r2SCAN+rVV10 gives Ca(OH)I (C2/m, No. 12) a conduction-band effective mass at 7° from the c axis of 0.35 mₑ and a me* perpendicular to that axis of 0.32 mₑ. DFT (r2SCAN) predicts that BaSrSi4 (Pnma) has an effective mass of electrons along the crystallographic b axis of 0.41 mₑ, an electron m* (∥ a) of 0.53 mₑ and an effective electron mass in the c direction of 1.0 mₑ. DFT (r2SCAN) gives YBiRu2O7 (Imma) an effective electron mass in the c direction of 1.5 mₑ, an electron m* (∥ a) of 2.6 mₑ and an effective mass of electrons along the crystallographic b axis of 3.5 mₑ. r2SCAN+rVV10 predicts that C15H15O2RuS (P-1, No. 2) has an effective electron mass in the c direction of 7.7 mₑ. r2SCAN+rVV10 gives LiHgI3 (Cmc21) an electron m* (∥ a) of 0.40 mₑ, an effective electron mass in the c direction of 0.40 mₑ and an effective mass of electrons along the crystallographic b axis of 0.93 mₑ. r2SCAN+rVV10 predicts that Sr2CdSbP (Cmc21, No. 36) has an effective mass of electrons along the crystallographic b axis of 0.18 mₑ, an effective electron mass in the c direction of 0.19 mₑ and an electron m* (∥ a) of 0.22 mₑ. r2SCAN+rVV10 predicts that C11H17NO3 (P1, No. 1) has an effective electron mass at 8° to the [101] direction of 3.1 mₑ and an effective electron mass at 9° to the b* axis of 14 mₑ. r2SCAN+rVV10 predicts that Cs2PbBe2Se4 (C2/m, No. 12) has an electron effective mass me* at 9° from a of 0.23 mₑ, an electron effective mass at 9° from c* of 1.1 mₑ and an effective mass of electrons along the crystallographic b axis of 1.3 mₑ. r2SCAN+rVV10 gives KPuGe2Br8 (P-1, No. 2) a conduction-band effective mass at 3° to the b direction of 12 mₑ and an electron effective mass me* at 2° from a of 26 mₑ. r2SCAN+rVV10 gives tin disulfide (SnS2) (R-3m, No. 166) an ab-plane effective electron mass of 0.35 mₑ and an effective electron mass in the c direction of 0.62 mₑ. DFT (r2SCAN) gives SrPtP2O7 (Imma, No. 74) an electron m* (∥ a) of 2.9 mₑ and an effective electron mass in the c direction of 3.5 mₑ. DFT (r2SCAN) predicts that Ti2ON2 (P1, No. 1) has an electron effective mass m* along a direction tilted 10° from the reciprocal axis a* of 0.90 mₑ, an effective electron mass at 10° to the [011] direction of 0.96 mₑ and an effective electron mass at 3° to the [01−1] direction of 1.2 mₑ. r2SCAN+rVV10 predicts that Eu2SeI2 (R-3m) has an ab-plane effective electron mass of 0.38 mₑ and an effective electron mass in the c direction of 27 mₑ. r2SCAN+rVV10 predicts that Cs2NbSeS2 (C2/m, No. 12) has an effective electron mass at 17° to the [101] direction of 1.0 mₑ, an effective mass of electrons along the crystallographic b axis of 2.3 mₑ and an effective electron mass at 5° to the [10−1] direction of 3.0 mₑ. r2SCAN+rVV10 predicts that Hg3AsSe4Br (P63mc, No. 186) has an ab-plane effective electron mass of 0.19 mₑ and an effective electron mass in the c direction of 0.42 mₑ. DFT (r2SCAN) predicts that Na2PtH8 (C2/m, No. 12) has an effective electron mass in the c direction of 0.33 mₑ, an effective mass of electrons along the crystallographic b axis of 0.35 mₑ and a me* (⊥ bc) of 13 mₑ.